DFT results

Formula  Symmetry  Functional  Result
Sc5Te4Se4  C2/m, #12  r2SCAN+rVV10  cell volume 2087 Å³; number of formula units Z 6
BiLiKRb  P2_1/m, #11  r2SCAN  cell volume (8 atoms) 314.6 Å³; volume per atom 39.33 Å³